Formula; Symmetry; Case; measured; Functional; Remark; Result
Rb4Np3SbTe8; No. 166; -; -; r2SCAN+rVV10; -; "field gradient Vzz (Sb) -5.02 ×10²¹ V/m²; field gradient's asymmetry (Sb) 0.03; quadrupole coupling size (Sb) 66.0 MHz; highest NQR line (Sb) 19.8 MHz"
K2Zn2Al7P9; Imm2; -; -; hybrid DFT (HSE06); -; computed least direct gap 2.03 eV
ZrMnGa; Imma; -; -; DFT (r2SCAN); -; "electrons per atom (filled shells, Ga 4p) 2.6; band centre from the Fermi level (filled shells, Ga 4p) -3.14 eV"
Sc3Te; No. 123; -; -; DFT (r2SCAN); -; "mean Bader basin volume (Sc) 17.3 Å³; mean Bader basin volume (Te) 35.4 Å³"
Ca4HfN4; No. 2; (01-1) slab, Ca termination above N, from the bulk band edges; -; hybrid DFT (HSE06); -; surface electron affinity 0.64 eV
AgCN4H4; No. 2; holes; -; r2SCAN+SOC; -; "Seebeck coefficient at 900 K (doping 1e+18 per cm³) 724 μV/K; Seebeck coefficient at 900 K (doping 1e+19 per cm³) 526 μV/K; Seebeck coefficient at 900 K (doping 1e+20 per cm³) 328 μV/K; Seebeck coefficient at 900 K (doping 1e+21 per cm³) 140 μV/K"
RbTiBr3; No. 2; (010) slab, RbBr termination above 2 Br; -; r2SCAN+U+rVV10; -; moment within spheres of topmost atoms (Ti) 1.57 μB
Mg3CuGa2; Pnma; -; -; DFT (r2SCAN); -; "nearest neighbours (Cu–Ga) 2.44 Å; nearest neighbours (Mg–Cu) 2.72 Å; nearest neighbours (Mg–Ga) 2.81 Å"
CeSiO4; I41/amd; Al on Si's site, in the growth that favours it most; -; r2SCAN with HSE06 band edges; -; formation energy with Fermi level in mid gap 1.55 eV
orthoferrite EuFeO3; Pnma; -; saturation magnetisation 0.00829 T (orthoferrite, weak net moment of canted antiferromagnet); r2SCAN+U; -; magnetisation 1.20 T
MgSc2Pd4Sn; No. 166; neutral V_Sn defect, pure-element reservoirs, 32-atom supercell; -; DFT (PBEsol); -; formation energy 3.03 eV
NiGa2TeO6; C2/c; -; -; r2SCAN+U; without LO-TO splitting; highest zone-center phonon 776 cm⁻¹